formula; space group; case; functional; remark; result
(010)-oriented Co3Ca2O8 surface; P-1, No. 2; outermost layer O, subsurface O and Ca, from the bulk band edges; r2SCAN+U; -; surface ionisation energy 5.72 eV
CaCu4In; F-43m; (111) surface, ending in Ca over Cu; r²SCAN; -; WF 2.77 eV
TlBiF6; R-3, No. 148; -; PET-OMat-S (machine-learned potential); -; atomic volume 20.1 Å³/atom
Au4W; I4/m, No. 87; -; RPA@r2SCAN; -; E_f 0.42 eV atom⁻¹
(0001)-oriented W6Cs2Br3Cl11 surface; R3, No. 146; -; r²SCAN; -; specific surface energy 0.07 J/m2
(11-20)-oriented LiClO4·3H2O surface; P6_3mc, No. 186; outermost layer half a plane of H, subsurface half a plane of H and O; r2SCAN+rVV10; -; "occupied surface-state energy relative to the VBM 0.34 eV; energy of the lowest unoccupied surface state below the CBM 0.13 eV; half the trace of the surface stress tensor (tensile positive) 0.2 N/m"
IrP2; P21/c; -; r2SCAN + SOC; The undoped crystal's own electrons and holes change the coefficient by 10 μV/K or more up to 10¹⁹ per cm³ at 900 K, and the second set's often at heavier doping and lower temperature too. Those values hang on the gap, and on giving electrons and holes the same relaxation time. r2SCAN usually makes a gap too narrow. HSE06 gives these bands a gap of 1.17 eV; "intrinsic Seebeck coefficient at 600 K with DOS scattering 140 μV K⁻¹; intrinsic Seebeck coefficient at 900 K with DOS scattering 28 μV K⁻¹"
NbRuBi; F-43m; -; LDA; -; "isotropic shear modulus μ (Hill approximation) 54.06 GPa; modulus of elasticity (Hill average) 147.2 GPa; elastic tensor component C11 265.3 GPa; elastic tensor component C12 133.1 GPa; elastic tensor component C44 47.24 GPa"
Mo2W8NbTa; Cm, No. 8; -; GGA-PBEsol; doubtful: it relaxed to a cell whose proportions differ from the given one's by over 8%; B0 294 GPa
Co2MnFe3P6O24; R3, No. 146; -; r2SCAN+U; -; Mn magnetic moment 2.52 Bohr magnetons
orthorhombic Ta2CaO6; -; electron carriers; r2SCAN + SOC; -; "(PF/τ)_max (300 K) 8.8 ×10¹⁰ W/(m K² s); (PF/τ)_max (600 K) 25 ×10¹⁰ W/(m K² s); (PF/τ)_max (900 K) 38 ×10¹⁰ W/(m K² s)"
Mo3Cr; Pm-3n; -; PET-OMAD-S (machine-learned potential); -; "isotropic shear modulus μ (Hill approximation) 94.39 GPa; modulus of elasticity (Hill average) 252.2 GPa; elastic tensor component C11 456.0 GPa; elastic tensor component C12 156.0 GPa; elastic tensor component C44 68.60 GPa; Hill-averaged Poisson ratio 0.336"